rVV10 predicts that C5H3Cl2HgI2Bi [C2/c] has a cell volume V of 2418 Å³, a number of formula units Z of 8 and a volume per atom of 21.59 Å³.

GAM gives Ba2RuCdN [P4/mmm] a cell volume V (5 atoms) of 139.9 Å³.

HSE06 gives Ta4Cr2C3 [P3m1] a cell volume V of 111.0 Å³ and a number of atoms in the cell of 9.

r²SCAN gives WRuSi [F-43m] a cell volume V (12 atoms) of 193.2 Å³.

vdW-DF-cx predicts that HoIr [Pm-3m] has a cell volume V of 38.16 Å³ and a number of formula units Z of 1.

MACE-MPA-0 (machine-learned potential) predicts that Pd7Cd [Fm-3m] has a cell volume V (32 atoms) of 512.8 Å³.

GGA-PBEsol gives KPbBr3 [R-3c] a cell volume V (hexagonal axes) of 1112 Å³ and a number of atoms in the cell of 30.

GGA-PBEsol predicts that CoBi [P63/mmc] has a cell volume V (4 atoms) of 72.06 Å³.

r²SCAN gives HfSi [Cmmm] a cell volume V (4 atoms) of 69.80 Å³ and a volume per atom of 17.45 Å³.

GGA-PBEsol predicts that Zn2STe [I-42d] has a cell volume V of 370.9 Å³ and a number of formula units Z of 4.

MACE-MPA-0 (machine-learned potential) predicts that Hf2GaN [R3m] has a cell volume V (hexagonal axes, Z = 3) of 187.2 Å³.

r2SCANh gives Mn2GaSbO6 [R3] a cell volume V (hexagonal axes) of 335.4 Å³, a number of formula units Z of 3 and a volume per atom of 11.18 Å³.

PET-OMat-S (machine-learned potential) predicts that Pt3AgNi4 [P2/m] has a cell volume V (8 atoms) of 108.8 Å³ and a volume per atom of 13.60 Å³.

r²SCAN gives Ca3Cu2Si2 [Imm2] a cell volume V (14 atoms) of 315.6 Å³ and a volume per atom of 22.54 Å³.

HISS+SOC predicts that In3GaAsPSb2 [Cm] has a cell volume V of 459.6 Å³ and a number of formula units Z of 2.

HSE06 predicts that SrRu2GeAs [I4mm] has a cell volume V of 189.7 Å³ and a number of formula units Z of 2.

r²SCAN predicts that Na2ScSbS4 [Imma] has a cell volume V (32 atoms) of 681.6 Å³.

PET-OMat-S (machine-learned potential) predicts that NbZrN2 [P-6m2] has a cell volume V (4 atoms) of 45.83 Å³.

LDA predicts that Y2ScInN4 [C2/m] has a cell volume V of 204.2 Å³, a number of formula units Z of 2 and a volume per atom of 12.76 Å³.

r²SCAN predicts that Be2PdO3 [P42/mmc] has a cell volume V (Z = 2) of 103.1 Å³.

MACE-MPA-0 (machine-learned potential) predicts that VO2(R) has a cell volume V (6 atoms) of 62.05 Å³.

r2SCAN+D4 gives Gd(NO3)(OH)2 [P21] a cell volume V (Z = 2) of 178.2 Å³ and a volume per atom of 9.900 Å³.

optPBE-vdW gives 15R-ZnS [R3m] a cell volume V (hexagonal axes, Z = 15) of 613.0 Å³.

B3LYP gives Al27P26N [F-43m] a cell volume V (Z = 4) of 4428 Å³.